DFT results

r2SCAN+U predicts that rutile vanadium dioxide has a density-of-states mass of conduction electrons of 1.9 m0, an effective DOS Nc (T = 300 K) of 6.4e+19 per cm³, an energy of the next same-spin conduction band above the lowest conduction band of 0.00 eV, an energy offset to the CBM of the other spin channel of 0.93 eV, a mh* of 2.1 m0 and a hole density-of-states effective mass of 6.1 m0.

r2SCAN+rVV10 predicts that C28H26FeN4O18 in P-1 has a density of states at the Fermi energy of 0.11 per eV per atom.

RPBE predicts that a (001)-oriented surface of Ba3Si2As4 in C2/c has a RPBE ΔE_ads(*H) of 0.40 eV.

r2SCAN meta-GGA gives Os3Mn6Nb in R32 a mean atomic volume of 15 A^3/atom.

r2SCAN+rVV10 gives Sn2CaF6 in P-1 a Ca-site Vzz of 1.39 ×10²¹ V/m², a Ca quadrupolar asymmetry parameter ηQ of 0.26, an absolute value of the nuclear quadrupole coupling constant of calcium of 1.37 MHz and a position of the highest-frequency peak in the calcium NQR spectrum of 0.291 MHz.

HSE06 hybrid DFT gives La on Ba's site in Ba6SrZr(BO3)6 in R-3 a donor level (+/0) above Ev of 4.94 eV and a donor level (+/0) below Ec of 0.94 eV.

r2SCAN+D3(BJ) predicts that a sheet of ZrV2SnSe8 in C2 (2 layers) has a cleavage energy Ecl of 0.4 J/m^2.

r2SCAN meta-GGA predicts that calcium triphosphide (CaP3) in C2/m has a bandgap pressure coefficient αP of -50.9 meV/GPa, a calculated derivative of the band gap with respect to ln V of 2.91 eV, a calculated derivative of the smallest direct gap with respect to ln V of 2.15 eV and a B of 57.1 GPa.